First-principles data

| crystal | symmetry | functional | result |
|---|---|---|---|
| BaSr2O3 | C2/m, no. 12 | rigid-ion Morse (force field) | cell volume V (24 atoms) 437.5 Å³ |
| CuInGeSe4 | I-4, no. 82 | r²SCAN+rVV10 | cell volume V (Z = 2) 351.5 Å³ |
| Mn4VO5 | I4/m, no. 87 | r²SCAN+U | cell volume V 215.8 Å³; number of atoms in the cell 20; volume per atom 10.79 Å³ |
| Pd7Sb | Fm-3m, no. 225 | DFT-PBEsol | cell volume V (Z = 4) 485.0 Å³ |